Computed values

Calculations on Mg2NbO3 [C2/m] with HSE12 yield a volume of the conventional unit cell (12 atoms) of 114.6 Å³ and a volume per atom of 9.550 Å³.

With MACE-MPA-0 (machine-learned potential), we obtain for AlPSe4 [I-4] a volume of the unit cell (12 atoms) of 336.9 Å³.